DFT results

At the r²SCAN level, Au3 Sr2 Zn5 (P-4m2) shows a reflectance dip wavelength of 670 nm and a reflectivity at the dip wavelength of 67 %.